Simulation summary

[r2SCAN] LaY2In3 (P4/mmm, no. 123): elastic stiffness coefficient c33 = 74.91 GPa, elastic stiffness coefficient c44 = 45.55 GPa, Poisson's ratio (Voigt–Reuss–Hill average) = 0.316
[optB88-vdW] Bi2SbS (R-3m, no. 166): lowest ω_opt(Γ) (< 0 if imaginary) = 36.08 cm-1
[HSE06] Zn2BeO3 (Imm2, no. 44), nitrogen atom occupying an oxygen lattice site (N_O), site 4d at 0 0.15 0.21: transition level ε(0/-1) measured from the VBM = 1.90 eV, transition level ε(0/-1) measured down from the CBM = 1.67 eV
[r2SCAN] MgCrO4 (Cmcm, no. 63), at 300 K: cubic force at classical thermal amplitudes (% of harmonic) = 13, percentage contribution of four-phonon processes to the scattering of heat-carrying phonons = 8, coherence contribution to lattice thermal conductivity in percent = 3
[r2SCAN] TaNbPd6 (Pmm2, no. 25): Ta 5d electron count per atom (filled states) = 3.7, DOS-weighted average of E − EF over occupied Ta 5d states = -3.13 eV, Nb 4d electron count per atom (filled states) = 4.0, DOS-weighted average of E − EF over occupied Nb 4d states = -2.94 eV, Pd 4d electron count per atom (filled states) = 9.2, DOS-weighted average of E − EF over occupied Pd 4d states = -3.54 eV
[PBEsol] Ag3Mn3VSe8 (R-3m, no. 166): theoretical band gap = 0.0 eV
[r2SCAN] Zr2Ru5SiB2 (P4/mbm, no. 127): density of states at the Fermi energy = 0.35 per eV per atom
[a learned potential, harmonic, on a structure that the potential relaxed and DFT didn't] Cu3Au-type Pt3Pb: lowest Γ-point optical phonon frequency from a machine-learned potential (negative if imaginary) = 90 cm-1, maximum phonon frequency at Γ from a machine-learned interatomic potential (no NAC) = 163 cm-1, lowest phonon frequency at cell-doubling wavevectors from a machine-learning potential (negative if imaginary) = 46 cm-1, frequency of the most unstable phonon mode with a machine-learned interatomic potential (negative, or 0 if all modes are stable) = 0 cm-1, highest phonon frequency from a machine-learned interatomic potential = 167 cm-1, first moment of the normalised phonon DOS from a machine-learned potential = 100 cm-1
[HSE06+SOC] In0.5Ga0.5As0.4375Sb0.5625/GaSb interface on GaSb(001): CBO (GaSb − In0.5Ga0.5As0.4375Sb0.5625) = 0.471 eV, VBO (In0.5Ga0.5As0.4375Sb0.5625 − GaSb) = -0.187 eV, theoretical Eg(In0.5Ga0.5As0.4375Sb0.5625) = 0.305 eV, theoretical Eg(GaSb) = 0.589 eV
[SCAN] RbAlPH (P63mc), -3% biaxial strain in the (0001) plane: volume per atom = 21 Å³ per atom
[r2SCAN] LaCu11Ga (C2/m, no. 12): reflectance (λ = 450 nm) = 55 %, reflectance (λ = 550 nm) = 60 %, reflectance (λ = 633 nm) = 71 %, reflectance (λ = 650 nm) = 71 %
[r2SCAN+rVV10] Zr6O6N2Se2S (P-3m1, no. 164): D_calc = 5.84 g/cc, cohesive energy = 7.01 eV atom⁻¹
[r2SCAN] YAgGe (F-43m, no. 216): formation energy from the elements = -0.5 eV atom⁻¹
[r2SCAN] KPuVO5 (C2/c): formation energy from the elements = -2.9 eV atom⁻¹
[r2SCAN+rVV10] Gd2RhIrB4 (P21/m, no. 11), (11-1) facet: surface energy = 2.4 J m-2
[r2SCAN+rVV10] Cmcm YGe (010) with a Pm-3m PrB6 (111) overlayer: W_sep = 1.66 J m-2, smallest cross-interface atomic separation = 2.15 Å, contact potential Vc = -0.38 eV
[HSE06] HfZrO4 (Pc), W on Hf's site next to a vacancy of Hf, an ordered alloy (remark: W_Hf–v_Hf(-5) may not be converged; some electrons of W_Hf–v_Hf(-7) may be the host's own; W_Hf–v_Hf(-7) may not be converged; W_Hf–v_Hf can rearrange into a lower defect; a level of W_Hf–v_Hf may be missing): transition level ε(-5/-7) measured from the VBM = 5.37 eV, transition level ε(-5/-7) measured down from the CBM = 0.21 eV
[r2SCAN+U] Na2VO(P2O7) (P21/c, no. 14), (010) facet, outermost layer O, subsurface Na: local magnetic moment of the topmost V atoms = 0.74 μ_B
[HSE06] Ba19In9N9 (C2/m, no. 12): theoretical band gap = 0.0 eV
[HSE06] GaN, complex formed by a boron atom occupying a gallium lattice site and a beryllium interstitial defect (B_Ga–Be_i): association energy for EF at the VBM (isolated defects minus complex) = 0.96 eV, association energy for EF at midgap (isolated defects minus complex) = 1.00 eV, association energy for EF at the CBM (isolated defects minus complex) = 1.65 eV, association energy for neutral pair from neutral constituents (isolated defects minus complex) = 1.65 eV
[r2SCAN+U] Ba3FeSbO7 (I4mm, no. 107), at 300 K: cutoff frequency for 50% of the phonon heat transport = 59 cm-1, cutoff frequency for 90% of the phonon heat transport = 242 cm-1
[optB88-vdW] alpha-MgH2 (P42/mnm): formation energy from the elements = -0.3 eV atom⁻¹ [experimental value: formation enthalpy -75.3 kJ/mol (298.15 K)]
[HSE06] SrZrGeO5 (C2/c, no. 15): optical dielectric constant = 3.42, refractive index = 1.85, refractive index anisotropy (Δn) = 0.074, reflectance in the transparent region below the gap = 0.089, αel = 12.1 Å³ per formula unit
[r2SCAN+rVV10] Na4LiBi5 (P4/mmm, no. 123): spectral width of the hyperbolic regime = 1.75 eV, mean imaginary dielectric constant ε₂ due to interband transitions at wavelengths of 800 to 2500 nm = 4.1